formula; symmetry; method; cell volume V [Å³]; number of atoms in the cell
CuUAs2; P4/nmm; MACE-MPA-0 (machine-learned potential); 149.7; 8